Crystal, Space group, Theory, Result, measured
HfLa3As5, P6_3/mcm, r2SCAN, mass density 7.41 g/cm^3; E_compound − E_competing phases 40 meV atom⁻¹; cohesive energy Ec 5.08 eV atom⁻¹; N(EF) 0.22 per eV per atom, -
lithium iron(III) oxide, P4_12_12, r2SCAN, mass density 3.45 g/cm^3; E_compound − E_competing phases 14 meV atom⁻¹; cohesive energy Ec 4.90 eV atom⁻¹, "LiFeO2 (cubic, Fm-3m): density = 4.368 g/cm³ (single crystal)"
half-Heusler BiPdZr, -, r2SCAN+rVV10, mass density 9.92 g/cm^3; E_compound − E_competing phases 140 meV atom⁻¹; cohesive energy Ec 4.81 eV atom⁻¹; N(EF) 0.69 per eV per atom, -
HfCdNa2F8, I-4, r2SCAN, mass density 5.29 g/cm^3; E_compound − E_competing phases 27 meV atom⁻¹; cohesive energy Ec 4.73 eV atom⁻¹, -
InAuMgLi, F-43m, PBEsol, mass density 8.11 g/cm^3; N(EF) 0.23 per eV per atom, -
Co5Li3O10, C2/c, r2SCAN+U, mass density 4.71 g/cm^3; E_compound − E_competing phases 50 meV atom⁻¹, -
ZnAu2Ti, P4/mmm, r2SCAN, mass density 12.61 g/cm^3; cohesive energy Ec 3.53 eV atom⁻¹; N(EF) 0.419 per eV per atom, -
monoclinic Cu2SiS3, -, r2SCAN+rVV10, mass density 4.04 g/cm^3; E_compound − E_competing phases 3 meV atom⁻¹; cohesive energy Ec 4.27 eV atom⁻¹, density = 3.63 g/cm³ (low-temperature)
Ru2KP2, I4/mmm, r2SCAN+rVV10, mass density 5.12 g/cm^3; cohesive energy Ec 4.99 eV atom⁻¹; N(EF) 0.43 per eV per atom, -
ThNbSe2Br6, C2/m, r2SCAN+D4, mass density 5.43 g/cm^3; E_compound − E_competing phases 18 meV atom⁻¹, -
Ti2ThN4, Pbcm, r2SCAN, mass density 7.64 g/cm^3; E_compound − E_competing phases 62 meV atom⁻¹; cohesive energy Ec 6.62 eV atom⁻¹, -
UO2Cl2·H2O, P21/m, r2SCAN+rVV10, mass density 4.44 g/cm^3; E_compound − E_competing phases 6 meV atom⁻¹; cohesive energy Ec 4.78 eV atom⁻¹, -
ilmenite sodium antimonate, -, r2SCAN+rVV10, mass density 5.01 g/cm^3; cohesive energy Ec 4.33 eV atom⁻¹, "density = 4.82 g/cm³ (brizziite, specific gravity)"
Sc3ZrSi8, Pmm2, r2SCAN, mass density 3.71 g/cm^3; E_compound − E_competing phases 49 meV atom⁻¹; cohesive energy Ec 5.14 eV atom⁻¹; N(EF) 0.30 per eV per atom, -
Ta3C2, C2/m, PBE, mass density 14.56 g/cm^3; E_compound − E_competing phases -13 meV atom⁻¹; cohesive energy Ec 8.67 eV atom⁻¹; N(EF) 0.30 per eV per atom, -
D019 Mg0.25Cd0.75, -, r2SCAN, mass density 7.17 g/cm^3; E_compound − E_competing phases -10 meV atom⁻¹; N(EF) 0.25 per eV per atom, -
V2Ni3S6, R-3, r2SCAN, mass density 4.64 g/cm^3; E_compound − E_competing phases 12 meV atom⁻¹; cohesive energy Ec 4.54 eV atom⁻¹; N(EF) 0.03 per eV per atom, -
CrTl2Br4, P4/mmm, r2SCAN, mass density 5.23 g/cm^3; E_compound − E_competing phases 21 meV atom⁻¹; cohesive energy Ec 2.83 eV atom⁻¹, -
AuAgSr2P2, Pmma, r2SCAN+rVV10, mass density 6.57 g/cm^3; E_compound − E_competing phases 5 meV atom⁻¹; cohesive energy Ec 3.96 eV atom⁻¹, -
cesium tetrachlorogallate, I4_1/a, PBE, mass density 2.56 g/cm^3; E_compound − E_competing phases 16 meV atom⁻¹; cohesive energy Ec 3.08 eV atom⁻¹, -
WCrSrBaO6, F-43m, r2SCAN, mass density 7.45 g/cm^3; cohesive energy Ec 6.02 eV atom⁻¹; N(EF) 0.17 per eV per atom, -
Ba2CrO5C, P-42_1m, r2SCAN+U+rVV10, mass density 5.41 g/cm^3; E_compound − E_competing phases 61 meV atom⁻¹, -
Be2TiB4, Immm, r2SCAN, mass density 3.27 g/cm^3; cohesive energy Ec 5.70 eV atom⁻¹; N(EF) 0.153 per eV per atom, -
NbTlF6, R-3, r2SCAN, mass density 5.27 g/cm^3; cohesive energy Ec 4.82 eV atom⁻¹, -